Computed values

Au4InSrZn(100) slab (I-4m2), 3.5 Å thick by LDA (remark: doubtful) → N(E) within ~0.2 eV of EF 0.343 states/eV per atom
Zr2Cu2In (Cmmm) by r2SCAN → ⟨q_Bader⟩(Zr) 1.36 e, ⟨q_Bader⟩(Cu) -0.99 e, ⟨q_Bader⟩(In) -0.75 e